Within r²SCAN, Zr2BiP (space group P63/mmc) is found to have a magnitude of C_Q(Bi) of 165 MHz, a max. NQR freq. (Bi) of 27.6 MHz, an electric field gradient V_zz at P of 0.31 ×10²¹ V/m² and a η_Q(P) of 0.00.
Within r²SCAN, Pd6ZnSb2 (space group P-62m) is found to have a magnitude of C_Q(Sb) of 194 MHz and a max. NQR freq. (Sb) of 58.3 MHz.
RbGaAl₂Cl₈ (space group R3̄) was studied in r2SCAN+rVV10, where its magnitude of C_Q(Ga) equals 0.139 MHz, its max. NQR freq. (Ga) equals 0.070 MHz, its electric field gradient V_zz at Al equals -0.148 ×10²¹ V/m², its η_Q(Al) equals 0.00, its magnitude of C_Q(Al) equals 0.524 MHz and its max. NQR freq. (Al) equals 0.157 MHz.
Li3Zn2SbO6 (space group C2/m) was studied in r²SCAN, where its magnitude of C_Q(Sb) equals 22.5 MHz and its max. NQR freq. (Sb) equals 6.16 MHz.
kamchatkite (KCu₃O(SO₄)₂Cl) (space group Pnma) was studied in r2SCAN+U, where its magnitude of C_Q(Cl) equals 15.8 MHz and its max. NQR freq. (Cl) equals 8.03 MHz.
Li₄Be₃(PO₄)₃Cl sodalite was studied in r²SCAN, where its magnitude of C_Q(O) equals 5.73 MHz, its max. NQR freq. (O) equals 1.68 MHz and its electric field gradient V_zz at Cl equals 0.00 ×10²¹ V/m².
HfV₂Mo (space group Immm) was studied in r²SCAN, where its magnitude of C_Q(V) equals 0.741 MHz, its max. NQR freq. (V) equals 0.146 MHz, its electric field gradient V_zz at Mo equals -3.97 ×10²¹ V/m², its η_Q(Mo) equals 0.23, its magnitude of C_Q(Mo) equals 2.11 MHz and its max. NQR freq. (Mo) equals 0.627 MHz.
Sc₂MoRu₃ (space group Cmmm) was studied in r²SCAN, where its magnitude of C_Q(Mo) equals 0.794 MHz and its max. NQR freq. (Mo) equals 0.236 MHz.
Within r²SCAN, KNF₆ (space group R3̄m) is found to have a magnitude of C_Q(N) of 0.017 MHz, a max. NQR freq. (N) of 0.013 MHz, an electric field gradient V_zz at F of 38.0 ×10²¹ V/m² and a η_Q(F) of 0.03.
Within r²SCAN, ScCoGe₃ (space group Cmmm) is found to have a magnitude of C_Q(Co) of 31.7 MHz and a max. NQR freq. (Co) of 6.79 MHz.
Within r²SCAN, Th₃Co₃Sb₄ (space group I4̄3d) is found to have a magnitude of C_Q(Co) of 15.4 MHz, a max. NQR freq. (Co) of 3.29 MHz, an electric field gradient V_zz at Sb of -6.51 ×10²¹ V/m², a η_Q(Sb) of 0.00, a magnitude of C_Q(Sb) of 85.5 MHz and a max. NQR freq. (Sb) of 25.7 MHz.
Within r2SCAN+rVV10, GaVSe₃ (space group P2₁/m) is found to have a magnitude of C_Q(V) of 4.92 MHz and a max. NQR freq. (V) of 1.05 MHz.
Within r2SCAN+U, SrNi₂Fe₂O₇ (space group I4/mmm) is found to have a magnitude of C_Q(Ni) of 8.17 MHz, a max. NQR freq. (Ni) of 4.32 MHz, an electric field gradient V_zz at Fe of -2.60 ×10²¹ V/m² and a η_Q(Fe) of 0.81.
Within r²SCAN, K₂Ga₂As₂O₇ (space group P3̄m1) is found to have a magnitude of C_Q(Ga) of 14.3 MHz, a max. NQR freq. (Ga) of 7.14 MHz, an electric field gradient V_zz at As of -25.4 ×10²¹ V/m², a η_Q(As) of 0.00, a magnitude of C_Q(As) of 191 MHz and a max. NQR freq. (As) of 95.3 MHz.
Within r²SCAN, Sr₂Mg₂Cu (space group C2/c) is found to have a magnitude of C_Q(Mg) of 3.04 MHz, a max. NQR freq. (Mg) of 0.885 MHz, an electric field gradient V_zz at Cu of -1.17 ×10²¹ V/m², a η_Q(Cu) of 0.17, a magnitude of C_Q(Cu) of 6.24 MHz and a max. NQR freq. (Cu) of 3.13 MHz.
Within r²SCAN, Sr₂Ni₉Ge (space group Cmmm) is found to have a magnitude of C_Q(Ge) of 29.1 MHz and a max. NQR freq. (Ge) of 4.84 MHz.